Within rSCAN, ZrSiC2 (P3m1) (-1.2% uniaxial strain along [11-20]) (remark: doubtful) is found to have an effective mass of electrons of 0.24 m_0.
Within DFT-LDA, In2O3 (Pbcn) is found to have an effective mass of electrons of 0.13 m_0. When In2O3 (Ia-3) is measured, the electron mass is 0.3 m_e (crystalline).